First-principles data

compound; symmetry; system; theory; electrons' deformation potential [eV]
Ga1 In1 K2 Sn4; Cc, monoclinic; temperature: 900, bands: hse06, carriers: electrons, doping: 19; strained cells' levels (r2SCAN, without spin-orbit coupling); 2.5
K2ZrSe3; Cmc21; -; strained cells' levels (r2SCAN, without spin-orbit coupling); 2.0
Bi1 Ga3 In1 K1 Na3 Sb15; Pm, monoclinic; -; strained cells' levels (r2SCAN, without spin-orbit coupling); 3.0